Computed values

r2SCAN+rVV10 predicts that Bi2AcCs3Te6 [C2/m, #12] has an occupation n_5f per Ac atom of 0.4, a normalized first moment of the occupied Ac 5f projected density of states about the VBM of -2.31 eV, an occupation n_5s per Te atom of 1.8, a normalized first moment of the occupied Te 5s projected density of states about the VBM of -9.58 eV, an occupation n_5p per Te atom of 4.7 and a normalized first moment of the occupied Te 5p projected density of states about the VBM of -1.02 eV.
r2SCAN+rVV10 predicts that In3SbTe2 [I4/mmm, #139] has an imaginary part of the interband dielectric function at 0.5 eV of 21, an imaginary part of the interband dielectric function at 0.75 eV of 23, an imaginary part of the interband dielectric function at 1 eV of 10, an imaginary part of the interband dielectric function at 1.25 eV of 8.9, an imaginary part of the interband dielectric function at 1.5 eV of 10 and an imaginary part of the interband dielectric function at 2 eV of 24.
DFT (r2SCAN) predicts that MgLaSi3 [Cmcm, #63] has a L* (CIELAB colour) of 76, an a* (CIELAB colour) of 3, a CIE 1976 b* coordinate of 4 and a CIELAB chroma C* of 5.
DFT-PBEsol gives Cu2GeSe3 [Cmc21, #36] (-1.5% (010) biaxial strain) an elastic strain energy of 3.843 meV atom⁻¹ and an average of the two in-plane principal stresses (tension taken as positive) of -1.888 GPa.
DFT (r2SCAN) predicts that SnCa4O5 [P21/m, #11] has a V/N of 15.7 Å3/atom.
r2SCAN+rVV10 gives Hf4SrSe8 [R-3m, #166] a principal component of the electric field gradient at the strontium site of -2.78 ×10²¹ V/m², an asymmetry parameter η of the Sr EFG tensor of 0.00, a modulus of the strontium nuclear quadrupole coupling e²Qq/h of 20.5 MHz and a highest Sr NQR frequency of 3.42 MHz.
r2SCAN with spin–orbit coupling gives C8H16Br4S2Te [P21/c, #14] a magnitude of the valence-band spin splitting of 0.00 meV, a valence-band spin-splitting constant of 0.00 eV Å, a magnitude of the conduction-band spin splitting of 0.00 meV and a k-linear conduction-band spin-splitting coefficient of 0.00 eV Å.
r2SCAN+rVV10 predicts that amorphous Hf79Ti21 oxide (remark: a learned potential made the glass) has a harmonic phonon specific heat at 100 K of 0.125 J g⁻¹ K⁻¹, a harmonic phonon specific heat at 150 K of 0.189 J g⁻¹ K⁻¹, a harmonic phonon specific heat at 200 K of 0.240 J g⁻¹ K⁻¹, a harmonic phonon specific heat at 250 K of 0.279 J g⁻¹ K⁻¹, a harmonic phonon specific heat at 300 K of 0.307 J g⁻¹ K⁻¹ and a harmonic phonon specific heat at 400 K of 0.343 J g⁻¹ K⁻¹.